Computed values

* Cd2SeS [P4/mmm]: MACE-MPA-0 (machine-learned potential) conventional cell volume 89.19 Å³, number of formula units Z 1, volume per atom 22.30 Å³